Hf3Zr5N8 [R-3m] by r2SCAN meta-GGA → partial DOS of Hf 5d states at EF per eV and Hf atom 0.34, partial DOS of Zr 4d states at EF per eV and Zr atom 0.56, partial DOS of N 2p states at EF per eV and N atom 0.10
Zr3Au5 [P4/mmm, #123] by r2SCAN meta-GGA → partial DOS of Zr 4d states at EF per eV and Zr atom 0.94, partial DOS of Au 5d states at EF per eV and Au atom 0.083
Y5BTe2 [Pbam] by r²SCAN+rVV10 → partial DOS of Y 4d states at EF per eV and Y atom 0.79, partial DOS of B 2p states at EF per eV and B atom 0.19, partial DOS of Te 5s states at EF per eV and Te atom 0.005, partial DOS of Te 5p states at EF per eV and Te atom 0.038
Co2Fe3Sn(PO4)6 [P1] by r²SCAN+U → partial DOS of Co 3d states at EF per eV and Co atom 1.15, partial DOS of Fe 3d states at EF per eV and Fe atom 0.062, partial DOS of Sn 5s states at EF per eV and Sn atom 0.001, partial DOS of Sn 5p states at EF per eV and Sn atom 0.004, partial DOS of P 3p states at EF per eV and P atom 0.003, partial DOS of O 2p states at EF per eV and O atom 0.23
BaMg11 [I41/amd, #141] by r2SCAN meta-GGA → partial DOS of Ba 5d states at EF per eV and Ba atom 0.84
Sr2CaPd4As3 [P-4m2, #115] by r2SCAN meta-GGA → partial DOS of Sr 4d states at EF per eV and Sr atom 0.29, partial DOS of Ca 3d states at EF per eV and Ca atom 0.16, partial DOS of Pd 4d states at EF per eV and Pd atom 0.40, partial DOS of As 4s states at EF per eV and As atom 0.039, partial DOS of As 4p states at EF per eV and As atom 0.58
BaAg2In2 [Pnma, #62] by r2SCAN meta-GGA → partial DOS of Ba 5d states at EF per eV and Ba atom 0.76, partial DOS of Ag 4d states at EF per eV and Ag atom 0.070, partial DOS of In 5s states at EF per eV and In atom 0.057, partial DOS of In 5p states at EF per eV and In atom 0.89
ScMn6Sn4Ge2 [Amm2, #38] by r2SCAN meta-GGA → partial DOS of Sc 3d states at EF per eV and Sc atom 0.97, partial DOS of Mn 3d states at EF per eV and Mn atom 0.47, partial DOS of Sn 5s states at EF per eV and Sn atom 0.032, partial DOS of Sn 5p states at EF per eV and Sn atom 0.19, partial DOS of Ge 4s states at EF per eV and Ge atom 0.029, partial DOS of Ge 4p states at EF per eV and Ge atom 0.18